DFT results

According to r2SCAN shifted to the HSE06 gap, KEr2CuSe4 (space group Cmcm) has a zero-frequency electronic refractive index of 2.48, a high-frequency dielectric constant of 6.16, a refractive index at 589 nm of 2.69, an optical anisotropy Δn in the long-wavelength limit of 0.108, an optical anisotropy Δn (589 nm) of 0.128 and an energy at which direct absorption first reaches 1 per micrometre of 2.24 eV. At the r2SCAN shifted to the HSE06 gap level, ReMg$_2$KN$_4$ (space group Pmn2$_1$, No. 31) shows a zero-frequency electronic refractive index of 2.21, a high-frequency dielectric constant of 4.88, a refractive index at 589 nm of 2.31, an optical anisotropy Δn in the long-wavelength limit of 0.029, an optical anisotropy Δn (589 nm) of 0.034 and an Abbe value of 16. At the r2SCAN shifted to the HSE06 gap level, GaYTeO$_6$ (space group P-31c, No. 163) shows a zero-frequency electronic refractive index of 1.86, a high-frequency dielectric constant of 3.45, a refractive index at 589 nm of 1.88, an optical anisotropy Δn in the long-wavelength limit of 0.033, an optical anisotropy Δn (589 nm) of 0.034 and an Abbe value of 51. At the r2SCAN shifted to the HSE06 gap level, Ce$_4$N$_2$Se$_3$ (space group Pnma, No. 62) shows a zero-frequency electronic refractive index of 2.62, a high-frequency dielectric constant of 6.89, a refractive index at 589 nm of 2.81, an optical anisotropy Δn in the long-wavelength limit of 0.028, an optical anisotropy Δn (589 nm) of 0.092 and an energy at which direct absorption first reaches 1 per micrometre of 1.81 eV. At the r2SCAN+rVV10 shifted to the HSE06 gap level, Y$_2$HoRb$_3$Te$_6$ (space group C2/m, No. 12) shows a zero-frequency electronic refractive index of 2.45, a high-frequency dielectric constant of 6.00, a refractive index at 589 nm of 2.72, an optical anisotropy Δn in the long-wavelength limit of 0.140, an optical anisotropy Δn (589 nm) of 0.247 and an energy at which direct absorption first reaches 1 per micrometre of 2.96 eV. At the r2SCAN+U shifted to the HSE06 gap level, Co$_3$MgNa$_2$O$_8$ (space group C2/m, No. 12) shows a zero-frequency electronic refractive index of 2.35, a high-frequency dielectric constant of 5.50, a refractive index at 589 nm of 2.56, an optical anisotropy Δn in the long-wavelength limit of 0.443, an optical anisotropy Δn (589 nm) of 0.567 and an Abbe value of 7.5. At the r2SCAN+rVV10 shifted to the HSE06 gap level, Sr$_6$N$_3$I$_2$Cl (space group P-3m1, No. 164) shows a zero-frequency electronic refractive index of 2.17, a high-frequency dielectric constant of 4.70, a refractive index at 589 nm of 2.29, an optical anisotropy Δn in the long-wavelength limit of 0.041, an optical anisotropy Δn (589 nm) of 0.049 and an Abbe value of 11. According to r2SCAN+U+rVV10 shifted to the HSE06 gap, NpMnNaBr$_6$ (space group P-31c, No. 163) has a zero-frequency electronic refractive index of 1.81, a high-frequency dielectric constant of 3.27, a refractive index at 589 nm of 1.84, an optical anisotropy Δn in the long-wavelength limit of 0.048, an optical anisotropy Δn (589 nm) of 0.056 and an Abbe value of 35. At the r2SCAN+rVV10 shifted to the HSE06 gap level, BiSrSe$_2$F (space group P4/nmm, No. 129) shows a zero-frequency electronic refractive index of 3.68, a high-frequency dielectric constant of 13.6, a refractive index at 589 nm of 3.12, an optical anisotropy Δn in the long-wavelength limit of 1.321, an optical anisotropy Δn (589 nm) of 0.001 and an energy at which direct absorption first reaches 1 per micrometre of 1.00 eV. According to r2SCAN shifted to the HSE06 gap, Sr2BiPtO6 (space group C2/m) has a zero-frequency electronic refractive index of 2.35, a high-frequency dielectric constant of 5.52, a refractive index at 589 nm of 3.63, an optical anisotropy Δn in the long-wavelength limit of 0.419, an optical anisotropy Δn (589 nm) of 3.132 and an energy at which direct absorption first reaches 1 per micrometre of 1.87 eV. At the r2SCAN shifted to the HSE06 gap level, MoLiNaO$_4$ (space group Cmcm, No. 63) shows a zero-frequency electronic refractive index of 1.84, a high-frequency dielectric constant of 3.38, a refractive index at 589 nm of 1.87, an optical anisotropy Δn in the long-wavelength limit of 0.064, an optical anisotropy Δn (589 nm) of 0.068 and an Abbe value of 33. According to r2SCAN shifted to the HSE06 gap, Rb₂KTl₃F₆ (space group No. 12) has a zero-frequency electronic refractive index of 1.74, a high-frequency dielectric constant of 3.01, a refractive index at 589 nm of 1.78, an optical anisotropy Δn in the long-wavelength limit of 0.037, an optical anisotropy Δn (589 nm) of 0.048 and an Abbe value of 26. At the r2SCAN shifted to the HSE06 gap level, InSbS$_4$ (space group Imma, No. 74) shows a zero-frequency electronic refractive index of 2.61, a high-frequency dielectric constant of 6.81, a refractive index at 589 nm of 2.86, an optical anisotropy Δn in the long-wavelength limit of 0.106, an optical anisotropy Δn (589 nm) of 0.165 and an energy at which direct absorption first reaches 1 per micrometre of 1.83 eV. At the r2SCAN+rVV10 shifted to the HSE06 gap level, Ca2TeSe (space group R-3m) shows a zero-frequency electronic refractive index of 2.35, a high-frequency dielectric constant of 5.53, a refractive index at 589 nm of 2.50, an optical anisotropy Δn in the long-wavelength limit of 0.003, an optical anisotropy Δn (589 nm) of 0.002 and an energy at which direct absorption first reaches 1 per micrometre of 3.29 eV. At the r2SCAN shifted to the HSE06 gap level, Zn$_2$SrN$_2$ (space group P-3m1, No. 164) shows a zero-frequency electronic refractive index of 2.55, a high-frequency dielectric constant of 6.49, a refractive index at 589 nm of 2.77, an optical anisotropy Δn in the long-wavelength limit of 0.016, an optical anisotropy Δn (589 nm) of 0.081 and an energy at which direct absorption first reaches 1 per micrometre of 1.68 eV. At the r2SCAN shifted to the HSE06 gap with spin–orbit coupling level, Cs4CdZnPb2 (space group C2/m) shows a zero-frequency electronic refractive index of 3.37, a high-frequency dielectric constant of 11.4, a refractive index at 589 nm of 2.60, an optical anisotropy Δn in the long-wavelength limit of 0.830, an optical anisotropy Δn (589 nm) of 0.467 and an energy at which direct absorption first reaches 1 per micrometre of 0.87 eV. At the r2SCAN shifted to the HSE06 gap level, La2Fe2O3S2 (space group I4/mmm) shows a zero-frequency electronic refractive index of 2.28, a high-frequency dielectric constant of 5.22, a refractive index at 589 nm of 2.37, an optical anisotropy Δn in the long-wavelength limit of 0.162, an optical anisotropy Δn (589 nm) of 0.205 and an Abbe value of 19. According to r2SCAN shifted to the HSE06 gap, Ba$_2$CuP$_2$O$_8$ (space group C2/m, No. 12) has a zero-frequency electronic refractive index of 1.63, a high-frequency dielectric constant of 2.67, a refractive index at 589 nm of 1.65, an optical anisotropy Δn in the long-wavelength limit of 0.068, an optical anisotropy Δn (589 nm) of 0.085 and an Abbe value of 44. According to r2SCAN+rVV10 shifted to the HSE06 gap, Li$_2$CsI$_2$Cl (space group Cmcm, No. 63) has a zero-frequency electronic refractive index of 1.76, a high-frequency dielectric constant of 3.08, a refractive index at 589 nm of 1.79, an optical anisotropy Δn in the long-wavelength limit of 0.019, an optical anisotropy Δn (589 nm) of 0.020 and an Abbe value of 31. According to r2SCAN shifted to the HSE06 gap, BaBiP$_2$O$_8$ (space group P-3, No. 147) has a zero-frequency electronic refractive index of 2.09, a high-frequency dielectric constant of 4.36 and a refractive index at 589 nm of 2.68. According to r2SCAN+rVV10 shifted to the HSE06 gap, C$_{13}$H$_9$BrF$_3$N (space group P2$_1$/m, No. 11) has a zero-frequency electronic refractive index of 1.83, a high-frequency dielectric constant of 3.34, a refractive index at 589 nm of 1.90, an optical anisotropy Δn in the long-wavelength limit of 0.444, an optical anisotropy Δn (589 nm) of 0.533 and an Abbe value of 16. According to r2SCAN+rVV10 shifted to the HSE06 gap, P$_{15}$H (space group P-1, No. 2) has a zero-frequency electronic refractive index of 2.93, a high-frequency dielectric constant of 8.60, a refractive index at 589 nm of 3.24, an optical anisotropy Δn in the long-wavelength limit of 0.317, an optical anisotropy Δn (589 nm) of 0.427 and an energy at which direct absorption first reaches 1 per micrometre of 2.55 eV. At the r2SCAN shifted to the HSE06 gap level, Pu$_2$Ba$_5$O$_{12}$ (space group P-1, No. 2) shows a zero-frequency electronic refractive index of 2.03, a high-frequency dielectric constant of 4.12, a refractive index at 589 nm of 2.11, an optical anisotropy Δn in the long-wavelength limit of 0.039, an optical anisotropy Δn (589 nm) of 0.044 and an Abbe value of 15. According to r2SCAN+U shifted to the HSE06 gap, VGa$_2$CaO$_6$ (space group C2/c, No. 15) has a zero-frequency electronic refractive index of 1.83, a high-frequency dielectric constant of 3.37, a refractive index at 589 nm of 1.87, an optical anisotropy Δn in the long-wavelength limit of 0.098, an optical anisotropy Δn (589 nm) of 0.104 and an Abbe value of 35.